Computed values

formula; space group; method; wavenumber shift per unit pressure of the highest-lying mode [cm-1/GPa]; Grüneisen parameter of the highest-frequency mode; γ_min for phonon modes with ω ≥ 50 cm-1; elastic bulk modulus [GPa]
Mg3 O11 Ta6; P-3m1; r²SCAN; 4.3; 1.27; -0.61; 204